Calculated properties

| Compound | Space group | Method | Result | lab value |
|---|---|---|---|---|
| Y2(SO4)3 | No. 15 | r²SCAN | shear modulus 35.4 GPa; Young's modulus 90.8 GPa; Poisson's ratio 0.28; mass density 3.44 g/cm3; bulk modulus B 66.2 GPa; universal anisotropy index A^U 0.74 | Y2(SO4)3 (phase not stated): density = 2.612 g/cm³ |
| CaScIO6 | No. 163 | r²SCAN | shear modulus 51 GPa; Young's modulus 130 GPa | - |
| C12H12N2O2S | No. 2 | r²SCAN+rVV10 | shear modulus 5.9 GPa; Young's modulus 15.3 GPa; Poisson's ratio 0.29; mass density 1.51 g/cm3; bulk modulus B 10.6 GPa; universal anisotropy index A^U 7.5 | - |
| In5As3Se3 | No. 25 | r²SCAN+rVV10 | shear modulus 17.2 GPa; Young's modulus 45.1 GPa; Poisson's ratio 0.31; mass density 5.39 g/cm3; bulk modulus B 38.8 GPa; universal anisotropy index A^U 2.0 | - |
| CaZn6Si2 | P4/mmm | r²SCAN | shear modulus 27.6 GPa; Young's modulus 74.4 GPa; Poisson's ratio 0.35; mass density 5.55 g/cm3; bulk modulus B 81.1 GPa; universal anisotropy index A^U 2.2 | - |
| Ba2ZnBi2 | No. 72 | r²SCAN+rVV10 | shear modulus 17.8 GPa; Young's modulus 45.2 GPa; Poisson's ratio 0.27; mass density 6.76 g/cm3; bulk modulus B 33.0 GPa; universal anisotropy index A^U 0.75 | - |
| Sc3Al5O12 | No. 230 | r²SCAN | shear modulus 112 GPa; Young's modulus 282 GPa; Poisson's ratio 0.26; mass density 3.86 g/cm3; bulk modulus B 194 GPa; universal anisotropy index A^U 0.03 | - |
| Sc4RhPt2Zn | No. 166 | r²SCAN | shear modulus 52.1 GPa; Young's modulus 138 GPa; Poisson's ratio 0.32; mass density 8.73 g/cm3; bulk modulus B 131 GPa; universal anisotropy index A^U 0.04 | - |
| Ir4PdGa5 | No. 123 | r²SCAN | shear modulus 67.3 GPa; Young's modulus 183 GPa; Poisson's ratio 0.36; mass density 14.5 g/cm3; bulk modulus B 219 GPa; universal anisotropy index A^U 0.91 | - |
| Na4Li5(BO3)3 | No. 15 | r²SCAN | shear modulus 29.7 GPa; Young's modulus 78.0 GPa; Poisson's ratio 0.31; mass density 2.41 g/cm3; bulk modulus B 68.3 GPa; universal anisotropy index A^U 1.3 | density = 2.397 g/cm³ (single crystal, X-ray density, X-ray diffraction) |
| C8H18Br4Si2 | No. 2 | r²SCAN+rVV10 | shear modulus 4.5 GPa; Young's modulus 11.8 GPa; Poisson's ratio 0.30; mass density 2.11 g/cm3; bulk modulus B 9.7 GPa; universal anisotropy index A^U 0.61 | - |
| LuZnGe2 | No. 123 | r²SCAN | shear modulus 32 GPa; Young's modulus 86 GPa | - |
| Cu2BeSiSe4 | I-42m | r²SCAN | shear modulus 36.5 GPa; Young's modulus 94.4 GPa; Poisson's ratio 0.29; mass density 5.06 g/cm3; bulk modulus B 75.9 GPa; universal anisotropy index A^U 0.60 | - |
| Cd2GeTe4 | No. 82 | r²SCAN+rVV10 | shear modulus 16 GPa; Young's modulus 41 GPa | - |
| LiCuO | No. 139 | r²SCAN+U+rVV10 | shear modulus 35 GPa; Young's modulus 91 GPa | - |
| LiZrNiIn | F-43m | r²SCAN | shear modulus 75 GPa; Young's modulus 184 GPa | - |
| Eu4OI6 | No. 186 | r²SCAN+rVV10 | shear modulus 14.0 GPa; Young's modulus 36.4 GPa; Poisson's ratio 0.30; mass density 6.25 g/cm3; bulk modulus B 30.8 GPa; universal anisotropy index A^U 0.04 | - |
| Re(NH3)2O(OH)2·2H2O | No. 14 | r²SCAN+rVV10 | shear modulus 23 GPa; Young's modulus 59 GPa | - |
| Ti6Fe7Zn5 | No. 194 | r²SCAN | shear modulus 80 GPa; Young's modulus 200 GPa | - |
| Ba(N3)2 | No. 11 | r²SCAN | shear modulus 12.4 GPa; Young's modulus 33.7 GPa; Poisson's ratio 0.36; mass density 3.23 g/cm3; bulk modulus B 38.6 GPa; universal anisotropy index A^U 1.5 | density = 3.22 g/cm³, bulk modulus = 42 GPa |
| BaSiO3 | P-1 | r²SCAN | shear modulus 25.0 GPa; Young's modulus 66.5 GPa; Poisson's ratio 0.33; mass density 4.37 g/cm3; bulk modulus B 64.6 GPa; universal anisotropy index A^U 1.6 | BaSiO3 (monoclinic): density = 4.4 g/cm³ |
| Mg3TiPd4 | No. 123 | r²SCAN | shear modulus 21.4 GPa; Young's modulus 60.0 GPa; Poisson's ratio 0.40; mass density 7.15 g/cm3; bulk modulus B 104 GPa; universal anisotropy index A^U 33 | - |
| AlTe | No. 164 | r²SCAN+rVV10 | shear modulus 14.7 GPa; Young's modulus 36.7 GPa; Poisson's ratio 0.25; mass density 4.08 g/cm3; bulk modulus B 20.4 GPa; universal anisotropy index A^U 3.2 | - |
| Ta3Mn2Fe | No. 123 | r²SCAN | shear modulus 108 GPa; Young's modulus 283 GPa; Poisson's ratio 0.30; mass density 13.8 g/cm3; bulk modulus B 241 GPa; universal anisotropy index A^U 0.25 | - |